formula	symmetry	theory	r2SCAN gap with the coupling [eV]	expt.
tetragonal Ba3Sc2O6	I4/mmm	r2SCAN + SOC	2.41	-
triclinic C15H15N5O4	P-1	r2SCAN + SOC	1.49	-
tetragonal RbIn4Br5	I4/m	r2SCAN + SOC	1.87	-
monoclinic Na5AcO4	C2/m	r2SCAN + SOC	2.65	-
orthorhombic CsTl2F7	Cmmm	r2SCAN + SOC	2.67	-
hexagonal ordered Rb2.5Li0.5Sb	P6_3/mmc	r2SCAN + SOC	0.61	-
La2Se3	P21/m	r2SCAN + SOC	1.06	La2Se3 (I-43d): band gap 2.3 eV
tetragonal MgCdGa4S8	P-4	r2SCAN + SOC	2.97	-